Computed values

With r2SCAN+rVV10, we obtain for Ag3TaBr2Cl6 [C2/m] an energy offset between the first and second valence bands of 0.03 eV.